Simulation summary

AgIn3Sb2Te2 (space group P-4m2), Hg on the In site (next to 2 Sb and 2 Te), 1 in 12
functional: PET-OMat-S (machine-learned potential)
substitution energy E_sub: 0.7 eV

Ba2TaRuO6 (space group Fm-3m), Nb on the Ta site, 1 in 4
functional: r²SCAN+D3(BJ)
substitution energy E_sub: 0.6 eV

AuAg2 (space group I4/mmm), Pd on the Ag site, 1 in 18
functional: GGA-PBEsol
remark: doubtful
substitution energy E_sub: -0.3 eV

MoSi2-type Au2Al, Zn on the Al site, 1 in 16
functional: r²SCAN+SOC
remark: doubtful: it includes the strain energy of another functional's geometry
substitution energy E_sub: 0.6 eV

Cr3Si-type Mo3Al, W on the Al site, 1 in 8
functional: PET-MAD-S 1.6 (machine-learned potential)
substitution energy E_sub: 1.6 eV

fluorite-type PtSn2, Sc on the Sn site, 1 in 16
functional: HSE
remark: doubtful
substitution energy E_sub: -2.1 eV

AuSnSb (space group F-43m), Bi on the Sb site, 1 in 8
functional: mBEEF
remark: doubtful: it includes the strain energy of another functional's geometry
substitution energy E_sub: 0.0 eV

RuAl2 (space group Fddd), Cu substituting for Ru, 1 in 8
functional: GGA-PBEsol
substitution energy E_sub: 2.7 eV

B2 PdCu (space group Pm-3m), Re on the Pd site, 1 in 16
functional: GGA-PBEsol
substitution energy E_sub: 1.9 eV

NbV2 (space group P6_3/mmc), Hf on the vanadium site (6-fold site), 1 in 24
functional: r²SCAN
substitution energy E_sub: 1.2 eV

CdInAlSe4 (space group I-4), S on the Se site, 1 in 20
functional: GGA-PBEsol
substitution energy E_sub: -0.2 eV

Ca3SiO (space group Imma), S on the O site, 1 in 6
functional: LDA
remark: doubtful: it includes the strain energy of another functional's geometry
substitution energy E_sub: 4.0 eV

WMoS2Te2 (space group P21/m), I substituting for S (next to 3 W), 1 in 8
functional: optB88-vdW
remark: doubtful: it includes the strain energy of another functional's geometry
substitution energy E_sub: 0.9 eV

La3SnO (space group R-3m), N on the O site, 1 in 7
functional: MACE-MPA-0 (machine-learned potential)
substitution energy E_sub: 2.7 eV

BaCa3Pd8 (space group P3m1), La substituting for Ca (next to 4 Ca and 12 Pd), 1 in 9
functional: GGA-PBEsol
substitution energy E_sub: -0.4 eV

Ti2GaN (space group P63/mmc), Zr substituting for Ti, 1 in 16
functional: rev-vdW-DF2
remark: doubtful: it includes the strain energy of another functional's geometry
substitution energy E_sub: 0.4 eV